First-principles data

Nb2FePdSn2 (space group I-42d) by HSE06 + spin-orbit coupling -> undoped carriers of each sign (600 K) 8.5e+16 per cm³, undoped carriers of each sign (900 K) 2.2e+18 per cm³
Ca2InN (space group Cmcm) by r²SCAN + spin-orbit coupling (remark: The undoped crystal's own electrons and holes change the coefficient by 10 μV/K or more up to 10²¹ per cm³ at 300 K, up to 10²¹ at 600 K and up to 10²¹ at 900 K, and the second set's often at heavier doping and lower temperature too. Those values hang on the overlap, and on giving electrons and holes the same relaxation time. r2SCAN can close a real gap. HSE06 gives these bands no gap) -> undoped carriers of each sign (300 K) 1.2e+21 per cm³, undoped carriers of each sign (600 K) 1.2e+21 per cm³, undoped carriers of each sign (900 K) 1.3e+21 per cm³
SrCu2F8 (space group I422) by r²SCAN + spin-orbit coupling (remark: The holes are so heavy that they may hop rather than move in bands, which the calculation assumes) -> undoped carriers of each sign (900 K) 4e+16 per cm³
ScRuP (space group P-62m) by HSE06 + spin-orbit coupling -> undoped carriers of each sign (300 K) 7.1e+21 per cm³, undoped carriers of each sign (600 K) 7.1e+21 per cm³, undoped carriers of each sign (900 K) 7.1e+21 per cm³
ordered Sb2Se1.5S1.5 (space group Pmc21) by r²SCAN + spin-orbit coupling (remark: The undoped crystal's own electrons and holes change the coefficient by 10 μV/K or more up to 10¹⁸ per cm³ at 900 K, and the second set's often at heavier doping and lower temperature too. Those values hang on the gap, and on giving electrons and holes the same relaxation time. r2SCAN usually makes a gap too narrow. HSE06 gives these bands a gap of 1.40 eV) -> undoped carriers of each sign (600 K) 3.7e+15 per cm³, undoped carriers of each sign (900 K) 2.5e+17 per cm³
LaSc3S6 (space group P21/m) by HSE06 + spin-orbit coupling -> undoped carriers of each sign (900 K) 7.9e+15 per cm³
CuScSeS (space group C2/m) by r²SCAN + spin-orbit coupling (remark: The undoped crystal's own electrons and holes change the coefficient by 10 μV/K or more up to 10¹⁸ per cm³ at 900 K, and the second set's often at heavier doping and lower temperature too. Those values hang on the gap, and on giving electrons and holes the same relaxation time. r2SCAN usually makes a gap too narrow. HSE06 gives these bands a gap of 1.63 eV) -> undoped carriers of each sign (600 K) 8.6e+15 per cm³, undoped carriers of each sign (900 K) 4.3e+17 per cm³
SrCaAgBi (space group F-43m) by r²SCAN + spin-orbit coupling (remark: The undoped crystal's own electrons and holes change the coefficient by 10 μV/K or more up to 10¹⁹ per cm³ at 300 K, up to 10²⁰ at 600 K and up to 10²⁰ at 900 K, and the second set's often at heavier doping and lower temperature too. Those values, of which some even have their sign reversed, hang on the gap, and on giving electrons and holes the same relaxation time. r2SCAN usually makes a gap too narrow. HSE06 gives these bands a gap of 0.05 eV) -> undoped carriers of each sign (300 K) 8.8e+18 per cm³, undoped carriers of each sign (600 K) 4.4e+19 per cm³, undoped carriers of each sign (900 K) 1.1e+20 per cm³
Ca5Ge3 (space group I4/mcm) by r²SCAN + spin-orbit coupling (remark: The undoped crystal's own electrons and holes change the coefficient by 10 μV/K or more up to 10²¹ per cm³ at 300 K, up to 10²¹ at 600 K and up to 10²¹ at 900 K, and the second set's often at heavier doping and lower temperature too. Those values, of which some even have their sign reversed, hang on the overlap, and on giving electrons and holes the same relaxation time. r2SCAN can close a real gap. HSE06 gives these bands no gap) -> undoped carriers of each sign (300 K) 1.5e+20 per cm³, undoped carriers of each sign (600 K) 2.8e+20 per cm³, undoped carriers of each sign (900 K) 4.5e+20 per cm³
Zn4InAs3 (space group R-3m) by HSE06 + spin-orbit coupling -> undoped carriers of each sign (300 K) 4.9e+20 per cm³, undoped carriers of each sign (600 K) 5.1e+20 per cm³, undoped carriers of each sign (900 K) 5.3e+20 per cm³
Ba4Si2Te5Se3 (space group P1) by r²SCAN + spin-orbit coupling -> undoped carriers of each sign (900 K) 4.2e+15 per cm³
Ge8Te7Se (space group R3m) by r²SCAN + spin-orbit coupling (remark: The undoped crystal's own electrons and holes change the coefficient by 10 μV/K or more up to 10¹⁸ per cm³ at 600 K and up to 10¹⁹ at 900 K, and the second set's often at heavier doping and lower temperature too. Those values hang on the gap, and on giving electrons and holes the same relaxation time. r2SCAN usually makes a gap too narrow. HSE06 gives these bands a gap of 0.52 eV) -> undoped carriers of each sign (300 K) 8.2e+15 per cm³, undoped carriers of each sign (600 K) 9.2e+17 per cm³, undoped carriers of each sign (900 K) 7.1e+18 per cm³
CuGaTeSe (space group Cc) by r²SCAN + spin-orbit coupling (remark: The undoped crystal's own electrons and holes change the coefficient by 10 μV/K or more up to 10¹⁹ per cm³ at 900 K, and the second set's often at heavier doping and lower temperature too. Those values hang on the gap, and on giving electrons and holes the same relaxation time. r2SCAN usually makes a gap too narrow. HSE06 gives these bands a gap of 1.26 eV) -> undoped carriers of each sign (300 K) 1.8e+13 per cm³, undoped carriers of each sign (600 K) 2.5e+16 per cm³, undoped carriers of each sign (900 K) 4.5e+17 per cm³
InGaAsP (space group R3m) by HSE06 + spin-orbit coupling -> undoped carriers of each sign (300 K) 1.3e+13 per cm³, undoped carriers of each sign (600 K) 1.8e+16 per cm³, undoped carriers of each sign (900 K) 2.9e+17 per cm³
NbO2 (space group I41/a) by HSE06 + spin-orbit coupling -> undoped carriers of each sign (900 K) 2.4e+17 per cm³
rocksalt CaTe by r²SCAN + spin-orbit coupling -> undoped carriers of each sign (900 K) 2.8e+15 per cm³